Calculated properties

r²SCAN+rVV10 predicts that the Mössbauer hyperfine parameters of 119Sn in SnGe₂Se₃ [P2₁/m, No. 11] has an isomer shift against CaSnO3 or SnO2 (Sn) of 3.33 mm/s, a quadrupole splitting (Sn) of 0.99 mm/s, a field gradient Vzz (Sn) of -11.2 ×10²¹ V/m² and a field gradient's asymmetry (Sn) of 0.62.
r2SCAN gives the Mössbauer hyperfine parameters of 119Sn in SnGa₃Pt₄Ca₂ [P4̄m2, No. 115] an isomer shift against CaSnO3 or SnO2 (Sn) of 1.61 mm/s, a quadrupole splitting (Sn) of 0.83 mm/s, a field gradient Vzz (Sn) of -10.0 ×10²¹ V/m² and a field gradient's asymmetry (Sn) of 0.00.
r2SCAN gives the Mössbauer hyperfine parameters of 119Sn in Sn₃Zr₅Si [P6₃/mcm, No. 193] an isomer shift against CaSnO3 or SnO2 (Sn) of 1.71 mm/s, a quadrupole splitting (Sn) of 1.02 mm/s, a field gradient Vzz (Sn) of -11.6 ×10²¹ V/m² and a field gradient's asymmetry (Sn) of 0.65.
r2SCAN gives the Mössbauer hyperfine parameters of 119Sn in SnAuNb₄B₂ [P6̄m2, No. 187] an isomer shift against CaSnO3 or SnO2 (Sn) of 1.95 mm/s, a quadrupole splitting (Sn) of 2.30 mm/s, a field gradient Vzz (Sn) of -27.8 ×10²¹ V/m² and a field gradient's asymmetry (Sn) of 0.00.
r2SCAN predicts that the Mössbauer hyperfine parameters of 119Sn in SnTa₆Sb [Pm3̄, No. 200] has an isomer shift against CaSnO3 or SnO2 (Sn) of 1.24 mm/s and a quadrupole splitting (Sn) of 0.00 mm/s.